CsSrZnCl5 (C2/c, monoclinic) was studied in r2SCAN+rVV10 shifted to the HSE06 gap, where its principal refractive index at 589 nm (13° from a) equals 1.63, its refractive index at 11° from [001] at a wavelength of 589 nm equals 1.64 and its refractive index for 589 nm light polarised parallel to the b-axis equals 1.64.
Within r2SCAN+U shifted to the HSE06 gap, CaCoO3 (P2_1/m, monoclinic) is found to have a refractive index at 37° from [001] at a wavelength of 589 nm of 2.91, a principal refractive index at 589 nm (21° from a) of 3.78 and a refractive index for 589 nm light polarised parallel to the b-axis of 4.57.
Within r2SCAN+rVV10 shifted to the HSE06 gap, Rb2ZnCrS4 (Fddd, orthorhombic) is found to have a na(589 nm) of 2.45, a refractive index for 589 nm light polarised parallel to the b-axis of 2.32 and a real part of the refractive index for E ∥ c at 589 nm of 2.28.
PtSe2 (R-3m) was studied in r2SCAN+rVV10 shifted to the HSE06 gap, where its no(589 nm) equals 4.84 and its real part of the refractive index for E ∥ c at 589 nm equals 3.26.